DFT results

Within r2SCAN+rVV10, amorphous As28In12Se60 (remark: a learned potential made the glass; its conductivities tend to be high) is found to have a Cahill-Pohl lower limit to the thermal conductivity at room temperature of 0.29 W/mK, a κ_min (Cahill-Pohl, high-T limit) of 0.29 W/mK, a v_L of 2.40 km s⁻¹ and a transverse sound velocity v_t of 1.26 km s⁻¹.
Within r2SCAN+rVV10+SOC, tetragonal Hg4Se2Te3Zn (#119) is found to have a V/N of 30.8 Å3/atom.
Within DFT-r2SCAN, a chemically disordered alloy of MnxHf1−xCoGe (x = 0.25) (#62) is found to have an enthalpy of formation of -0.51 eV atom⁻¹.
tetragonal As3Ba2Pd4Zn (#115) was studied in DFT-r2SCAN, where its absorption cross section per unit volume of a small sphere in water from 400 to 700 nm equals 27 μm²/μm³ and its absorption cross section per unit volume of a small sphere in water from 700 to 1350 nm equals 7.8 μm²/μm³.
Free carriers (electrons) in tetragonal CaF8HfLi2 (#82) was studied in HSE06+SOC (remark: The electrons are so heavy that they may hop rather than move in bands, which the calculation assumes), where its Seebeck coefficient (1e+18 cm⁻³ doping, 900 K) equals -823 μV K⁻¹, its Seebeck coefficient (1e+19 cm⁻³ doping, 900 K) equals -625 μV K⁻¹, its Seebeck coefficient (1e+20 cm⁻³ doping, 900 K) equals -426 μV K⁻¹ and its Seebeck coefficient (1e+21 cm⁻³ doping, 900 K) equals -222 μV K⁻¹.
Within DFT-r2SCAN, Sc3TiPd4 (I4/mmm) is found to have a magnetization of 0.052 T and a spin polarisation at the Fermi level of 14 %.
Within DFT-r2SCAN, tetragonal CoNi8 (110) (#139) (terminated by 3 Ni, with CoNi2 beneath) is found to have a half the trace of the surface stress tensor (tensile positive) of 1.9 N/m.
LaY3O6 (C2) was studied in DFT-r2SCAN, where its second-order elastic constant C46 equals -1.0 GPa.